Simulation summary

When Y2HfTa2Ge4 (P4_1, tetragonal) is calculated with DFT (r2SCAN), the density is 9.71 g/cm3, the energy relative to competing phases is -4 meV/atom, the cohesive energy per atom is 5.89 eV per atom and the DOS at EF is 0.49 per eV per atom.